{"compound": "MoFeIr6", "space_group": "P4/mmm", "method": "r2SCAN with spin–orbit coupling", "iron orbital moment m_orb for S ∥ a [μ_B]": 0.079, "orbital moment of Mo for c-axis magnetisation [μ_B]": -0.010}
{"compound": "Ta4FePt", "space_group": "No. 124", "method": "r2SCAN with spin–orbit coupling", "orbital moment of Ta for c-axis magnetisation [μ_B]": -0.011, "tantalum orbital moment m_orb for S ∥ a [μ_B]": -0.005, "iron orbital moment m_orb for S ∥ a [μ_B]": 0.050, "platinum orbital moment m_orb for S ∥ a [μ_B]": 0.008}
{"compound": "Ca2Cr(PO4)2·2H2O", "space_group": "No. 2", "method": "r2SCAN with spin–orbit coupling", "chromium orbital moment m_orb for the [0.42 1 0.45] spin direction [μ_B]": -0.033}
{"compound": "NiRh7", "space_group": "No. 225", "method": "r2SCAN with spin–orbit coupling", "nickel orbital moment m_orb for S ∥ a [μ_B]": 0.059}
{"compound": "CaFeRuGe2", "space_group": "No. 119", "method": "r2SCAN with spin–orbit coupling", "orbital moment of Fe for c-axis magnetisation [μ_B]": 0.056, "ruthenium orbital moment m_orb for S ∥ a [μ_B]": 0.011}
{"compound": "Cr2Ni6Ir", "space_group": "No. 69", "method": "r2SCAN with spin–orbit coupling", "Cr orbital moment for magnetization along the b axis [μ_B]": 0.028}
{"compound": "TiTaMn", "space_group": "No. 74", "method": "r2SCAN with spin–orbit coupling", "orbital moment of Ta for c-axis magnetisation [μ_B]": -0.024, "tantalum orbital moment m_orb for S ∥ a [μ_B]": -0.030, "manganese orbital moment m_orb for S ∥ a [μ_B]": -0.022}
{"compound": "Hf3FeRu2", "space_group": "P4/mmm", "method": "r2SCAN with spin–orbit coupling", "orbital moment of Fe for c-axis magnetisation [μ_B]": 0.021}